r²SCAN run on NiHg3 (P-3m1) finished: cell volume V = 86.32 Å³, number of formula units Z = 1, volume per atom = 21.58 Å³
r²SCAN run on monoclinic BeZnP4 (P2_1/c) finished: cell volume V = 428.6 Å³, number of formula units Z = 4, volume per atom = 17.86 Å³
SevenNet-l3i5+D3(BJ) (machine-learned potential) run on rhombohedral SiSbTe3 (R-3) finished: cell volume V (hexagonal axes) = 920.2 Å³, number of atoms in the cell = 30
r²SCANh run on triclinic Zn8Ti7OsN16 (P1) finished: cell volume V (32 atoms) = 379.8 Å³
rVV10 run on monoclinic NiTa2Se6 (C2/m) finished: cell volume V = 406.2 Å³, number of formula units Z = 2, volume per atom = 22.57 Å³
rev-vdW-DF2 run on trigonal W2HfS2Se2Te2 (P3m1) finished: cell volume V = 200.4 Å³, number of atoms in the cell = 9
r²SCAN run on triclinic Cu2V6O15 (P-1) finished: cell volume V (23 atoms) = 265.9 Å³
GGA-PBEsol run on orthorhombic RuIr2Ni3Si3 (Amm2) finished: cell volume V = 215.0 Å³, number of formula units Z = 2
r²SCAN+rVV10 run on triclinic C12H9NO4S2 (P-1) finished: cell volume V = 576.8 Å³, number of formula units Z = 2
GGA-PBEsol run on rhombohedral Ti2Ni2GeSi (R3m) finished: cell volume V (hexagonal axes, 18 atoms) = 257.1 Å³
GGA-PBEsol run on chalcopyrite-type ZnSnSb2 finished: cell volume V = 493.0 Å³, number of atoms in the cell = 16
rev-vdW-DF2 run on rhombohedral Li2RuBr6 (R-3) finished: cell volume V (hexagonal axes) = 656.7 Å³, number of formula units Z = 3, volume per atom = 24.32 Å³
r²SCAN+rVV10 run on ScGeSbSe4 (R3m) finished: cell volume V (hexagonal axes) = 525.6 Å³, number of atoms in the cell = 21
r²SCAN run on orthorhombic Lu2Fe3CoSi4 (C222) finished: cell volume V (20 atoms) = 292.6 Å³
r²SCAN+rVV10 run on orthorhombic Ba6P3O (Cmc2_1) finished: cell volume V = 1445 Å³, number of formula units Z = 4
r²SCAN+rVV10 run on monoclinic LaAc2ThBi4 (P2/m) finished: cell volume V = 299.5 Å³, number of formula units Z = 1
r²SCAN+SOC run on NbV2C (Cmcm) finished: cell volume V = 189.5 Å³, number of atoms in the cell = 16, volume per atom = 11.84 Å³
r²SCAN run on orthorhombic Y12Cu5Ga2 (Imm2) finished: cell volume V (38 atoms) = 960.6 Å³, volume per atom = 25.28 Å³
HSE run on tetragonal Ni2CuSn (I4/mmm) (remark: doubtful: it relaxed to a cell whose proportions differ from the given one's by over 8%) finished: cell volume V (Z = 2) = 104.1 Å³
GFN1-xTB (tight binding) run on monoclinic NbWS2Se2 (Pm) finished: cell volume V (12 atoms) = 209.6 Å³
vdW-DF3-opt1 run on cubic BeO (F-43m) finished: cell volume V (Z = 4) = 54.78 Å³, volume per atom = 6.848 Å³
GGA-PBEsol run on tetragonal Sc2BiGaO (P4/mmm) finished: cell volume V = 94.93 Å³, number of atoms in the cell = 5, volume per atom = 18.99 Å³
r²SCAN run on trigonal HfSiC2 (P3m1) finished: cell volume V (Z = 3) = 156.1 Å³
SevenNet-0+D3(BJ) (machine-learned potential) run on In3Se2S (Cm) finished: cell volume V (24 atoms) = 683.8 Å³
r²SCAN run on orthorhombic RbCu2VSe2S2 (Ama2) finished: cell volume V (32 atoms) = 770.9 Å³
r²SCAN run on Li3Pd2Pt (P-62m) finished: cell volume V = 81.90 Å³, number of formula units Z = 1, volume per atom = 13.65 Å³
GGA-PBEsol run on orthorhombic NbTi2Al6 (C222) finished: cell volume V (Z = 2) = 297.3 Å³
r²SCAN run on monoclinic CsCrO3(OH) (P2_1/c) finished: cell volume V = 483.8 Å³, number of atoms in the cell = 28
GGA-PBEsol run on hexagonal HfZr2N3 (P-6m2) finished: cell volume V (Z = 2) = 139.6 Å³
r²SCAN run on HfPdSi (Pnma) finished: cell volume V = 191.9 Å³, number of atoms in the cell = 12
GGA-PBEsol run on rhombohedral Sc2NS (R-3m) finished: cell volume V (hexagonal axes) = 166.9 Å³, number of atoms in the cell = 12
PET-OMAD-S (machine-learned potential) run on orthorhombic Ag2ZrSSe2 (Cmc2_1) finished: cell volume V (Z = 4) = 581.6 Å³